| Formula | Symmetry | Method | V/N [Å³ per atom] |
|---|---|---|---|
| Mn3CoRu5Bi3 | Imm2 | HSE06 hybrid DFT | 16 |